Simulation summary

Within AM05, Zr4GaO2S (P-6m2) is found to have a conventional cell volume of 118.8 Å³ and a number of formula units Z of 1.

monoclinic FeSO4 (C2/c) was studied in SevenNet-0 (machine-learned potential), where its volume of the conventional unit cell equals 356.6 Å³, its number of formula units Z equals 4 and its volume per atom equals 14.86 Å³.

Within r2SCAN meta-GGA, monoclinic CaZrGeO5 (C2/c) is found to have a unit cell volume (Z = 4) of 428.9 Å³.

rock-salt RbI (Fm-3m) was studied in PET-OMAD-S (machine-learned potential), where its cell volume V equals 388.2 Å³, its number of formula units Z equals 4 and its volume per atom equals 48.52 Å³.

Within BLYP, CsCl-type ScAg is found to have a cell volume V of 42.22 Å³ and a number of atoms in the cell of 2.

Within PET-OMAD-S (machine-learned potential), hexagonal ZrTi5 (P-62m) is found to have a cell volume (6 atoms) of 106.1 Å³.

Within MACE-MPA-0+D3(BJ) (machine-learned potential), monoclinic Mg2GeSiO6 (Cc) is found to have a unit cell volume of 426.3 Å³ and a number of atoms in the cell of 40.

Within r2SCAN+U, tetragonal NiMnTiO4 (P4322) is found to have a cell volume (28 atoms) of 309.7 Å³.